Computed values

[r2SCAN] monoclinic Ca4O3F2 [C2/m]: rms displacement u_rms of F along [100] at T = 298 K = 0.097 Å, rms displacement u_rms of F along [010] at T = 298 K = 0.098 Å, F c-axis RMS displacement at 298 K = 0.090 Å
[r2SCAN] tetragonal Li2SrGeS4 [I-42m]: Li c-axis RMS displacement at 298 K = 0.172 Å, root mean square atomic displacement (Li, ⊥ c, 298 K) = 0.128 Å, Sr c-axis RMS displacement at 298 K = 0.107 Å, root mean square atomic displacement (Sr, ⊥ c, 298 K) = 0.106 Å, Ge c-axis RMS displacement at 298 K = 0.094 Å, root mean square atomic displacement (Ge, ⊥ c, 298 K) = 0.086 Å
[r2SCAN+U] olivine-type CaMnGeO4: rms displacement u_rms of Ge along [100] at T = 298 K = 0.078 Å, rms displacement u_rms of Ge along [010] at T = 298 K = 0.074 Å, Ge c-axis RMS displacement at 298 K = 0.062 Å, rms displacement u_rms of O along [100] at T = 298 K = 0.092 Å, rms displacement u_rms of O along [010] at T = 298 K = 0.088 Å, O c-axis RMS displacement at 298 K = 0.081 Å
[r2SCAN+rVV10] hexagonal Ba4OI6 [P63mc]: Ba c-axis RMS displacement at 298 K = 0.132 Å, root mean square atomic displacement (Ba, ⊥ c, 298 K) = 0.128 Å, O c-axis RMS displacement at 298 K = 0.126 Å, root mean square atomic displacement (O, ⊥ c, 298 K) = 0.118 Å, I c-axis RMS displacement at 298 K = 0.151 Å, root mean square atomic displacement (I, ⊥ c, 298 K) = 0.141 Å
[r2SCAN] hexagonal SrCdAsH [P63mc]: H c-axis RMS displacement at 298 K = 0.143 Å, root mean square atomic displacement (H, ⊥ c, 298 K) = 0.179 Å
[r2SCAN] YMgScS4 [Imma]: rms displacement u_rms of Y along [100] at T = 298 K = 0.101 Å, rms displacement u_rms of Y along [010] at T = 298 K = 0.088 Å, Y c-axis RMS displacement at 298 K = 0.097 Å, rms displacement u_rms of Mg along [100] at T = 298 K = 0.099 Å, rms displacement u_rms of Mg along [010] at T = 298 K = 0.104 Å, Mg c-axis RMS displacement at 298 K = 0.101 Å
[r2SCAN] rhombohedral magnesium metastannate [R3c]: Mg c-axis RMS displacement at 298 K = 0.073 Å, root mean square atomic displacement (Mg, ⊥ c, 298 K) = 0.068 Å, Sn c-axis RMS displacement at 298 K = 0.054 Å, root mean square atomic displacement (Sn, ⊥ c, 298 K) = 0.053 Å, O c-axis RMS displacement at 298 K = 0.072 Å, root mean square atomic displacement (O, ⊥ c, 298 K) = 0.067 Å